triclinic C$_{4}$H$_{5}$NO$_{4}$S [P$\bar{1}$], +2% biaxial strain in the (100) plane by r2SCAN+D3(BJ) (remark: doubtful) → effective mass of electrons 2.66 m_0
CuAuGa2S4 [I-4] by r2SCAN → effective mass of electrons 0.15 m_0